Calculated properties

[r2SCAN+rVV10] Sc3Ru2Au (P4/mmm): volume of the unit cell = 102.1 Å³, number of atoms in the cell = 6